Simulation summary

## tetragonal AlCuP4Sn2 (I-42m, No. 121)
HSE06 hybrid DFT results
atomic volume: 22.1 A^3/atom

## MgCu2-type SrAl2 (Fd-3m)
DFT (PBEsol) results
atomic volume: 23.0 A^3/atom